Calculated properties

Formula	Space group	Theory	Result
CaC2-I	I4/mmm	DFT (PBEsol)	cell volume V (Z = 2) 92.38 Å³
HfAgSi2	P4/nmm, No. 129	r2SCAN meta-GGA	cell volume V 133.0 Å³; number of formula units Z 2
GeHfO4	P63mc	MACE-MPA-0 (machine-learned potential)	cell volume V 306.6 Å³; number of atoms in the cell 12; volume per atom 25.55 Å³
Zr8Cu	I4/mmm, No. 139	MEAM (force field)	cell volume V (18 atoms) 394.7 Å³
Rb2Au2SeTe	Amm2	DFT-LDA	cell volume V 385.2 Å³; number of atoms in the cell 12
Mg2PdAl	P63/mmc	PET-OMat-S (machine-learned potential)	cell volume V (8 atoms) 146.1 Å³; volume per atom 18.26 Å³
BeCd5O6	P3m1, No. 156	r2SCAN meta-GGA	cell volume V 179.0 Å³; number of formula units Z 1; volume per atom 14.92 Å³
RbLa2TlSe4	P-6m2, No. 187	HSE06 hybrid DFT	cell volume V (Z = 1) 266.6 Å³
NaCuLu2O4	I-4m2	AM05	cell volume V 201.0 Å³; number of atoms in the cell 16
CaInGa	P6_3mc, No. 186	r2SCAN meta-GGA	cell volume V (6 atoms) 143.8 Å³
Nb3VWC5	R3m, No. 160	AM05	cell volume V (hexagonal axes, 30 atoms) 313.4 Å³
In2AlN2As	Cm, No. 8	DFT-LDA	cell volume V (24 atoms) 409.4 Å³
Cu3Au-type TiPt3	-	DFT (PBEsol)	cell volume V (4 atoms) 59.30 Å³; volume per atom 14.82 Å³
Ti2Zn2Al	I4/mmm, No. 139	r2SCAN meta-GGA	cell volume V 152.8 Å³; number of atoms in the cell 10
In4Sn	C2/m, No. 12	r2SCAN meta-GGA	cell volume V 265.7 Å³; number of formula units Z 2
WNb	P4_2/mmc, No. 131	r2SCAN meta-GGA	cell volume V 137.1 Å³; number of atoms in the cell 8
Cu2ZnTiS2Se2	Fmm2, No. 42	r2SCAN meta-GGA	cell volume V 649.8 Å³; number of atoms in the cell 32
zinc dibromide	I4_1/acd, No. 142	MACE-MPA-0 (a learned potential that was trained on PBE), at its own relaxed structure and not DFT's	cell volume V 3472 Å³; number of formula units Z 32
SnPo	P-3m1, No. 164	r2SCAN+rVV10	cell volume V (Z = 2) 154.4 Å³; volume per atom 38.60 Å³
BaAuTeF	P4/nmm, No. 129	r2SCAN+rVV10	cell volume V 190.8 Å³; number of formula units Z 2
Ba2AlSbO6	Fm-3m	DFT (PBEsol)	cell volume V (40 atoms) 501.9 Å³
Li2PtO2	Immm, No. 71	r2SCAN+rVV10	cell volume V 103.1 Å³; number of atoms in the cell 10; volume per atom 10.31 Å³
Sn2ZrPbO6	Fm-3m, No. 225	DFT (PBEsol)	cell volume V (40 atoms) 575.4 Å³
AlPOTe3	P1, No. 1	MACE-MPA-0 (machine-learned potential)	cell volume V (6 atoms) 178.0 Å³
Cs4RhCuC4	P-3m1	DFT (PBEsol)	cell volume V (10 atoms) 278.5 Å³
ZrPo	P6_3/mmc, No. 194	HSE06 hybrid DFT	cell volume V 103.6 Å³; number of atoms in the cell 4
Mo3Ge2Si4	I4/mmm, No. 139	SevenNet-0 (machine-learned potential)	cell volume V 255.7 Å³; number of formula units Z 2
Ba4Pd4Li3CuZn4	R3m	HSE06 hybrid DFT	cell volume V (hexagonal axes, Z = 3) 1185 Å³
BaCaAg2Sn2	C2	HSE06 hybrid DFT	cell volume V (12 atoms) 333.5 Å³
V13Mn3	Amm2, No. 38	r2SCAN meta-GGA	cell volume V (Z = 2) 414.1 Å³
KCaAs	P4/nmm, No. 129	r2SCAN+rVV10	cell volume V 196.6 Å³; number of formula units Z 2; volume per atom 32.76 Å³
BaZnTi2N4	Pc	r2SCAN+rVV10	cell volume V 436.5 Å³; number of formula units Z 4; volume per atom 13.64 Å³